DFT results

* Be2Zn3CdSe3STe2 (P1, no. 1): r²SCAN maximum zone-centre phonon frequency ω_max of the modelled cell 488.2 cm-1, energy of mixing ΔE_mix (reference states: Be2Zn3CdSe4Te2 and Be2Zn3CdS4Te2, both in space group P1) 2.007 meV/atom
* SiGe3O8 (P1): GGA-PBEsol maximum zone-centre phonon frequency ω_max of the modelled cell 1007 cm-1, energy of mixing ΔE_mix (reference states: SiO2 and GeO2, both in space group I-4) 7.986 meV/atom
* Cs2GeF2Br2Cl2 (Fmmm): PET-MAD-S 1.6 (machine-learned potential) maximum zone-centre phonon frequency ω_max of the modelled cell 573.9 cm-1
* Sr2CaF6 (Immm): r²SCAN maximum zone-centre phonon frequency ω_max of the modelled cell 351.4 cm-1
* MgZnC (P4_222, no. 93): PET-OMat-S (machine-learned potential) maximum zone-centre phonon frequency ω_max of the modelled cell 452.6 cm-1, ΔE relative to the F-43m configuration 83.78 meV/atom